## CoS₅Sb₃Se₃ (Cm, #8)
rev-vdW-DF2 results
density of states within about 0.4 eV of the Fermi level: 0.447 states/eV per atom

## CuIn₂NiPd (P3m1, #156), neutral Pd interstitial, supercell of 30 atoms
r²SCAN+rVV10 results
density of states within about 0.4 eV of the Fermi level: 0.413 states/eV per atom

## CoIrTi₈ (P2₁/m, #11), strained +1.5% in shear between [001] and [100]
DFT (PBEsol) results
density of states within about 0.4 eV of the Fermi level: 1.265 states/eV per atom
energy relative to the unstrained cell: 0.685 meV/atom
shear stress: 0.961 GPa

## CrN₂Zr (P6̄, #174)
DFT (PBEsol) results
density of states within about 0.4 eV of the Fermi level: 0.451 states/eV per atom

## Ca₃PdZn₈ (C2/m, #12)
r2SCAN meta-GGA results
density of states within about 0.4 eV of the Fermi level: 0.395 states/eV per atom

## MnPt₃Se₈ (C2/m, #12)
OFR2 results
density of states within about 0.4 eV of the Fermi level: 0.265 states/eV per atom
spin polarisation near the Fermi level: 12.01 %
largest spin moment on one atom: 3.258 μB

## Ti3Cu (Pm-3n), neutral Ti-on-Cu antisite, 32-atom cell
r²SCAN+rVV10 results
density of states within about 0.4 eV of the Fermi level: 1.240 states/eV per atom

## Ru4NiCu3Al8 (Amm2), +1% biaxial strain in the (010) plane, other dimensions held
WC results
density of states within about 0.4 eV of the Fermi level: 0.354 states/eV per atom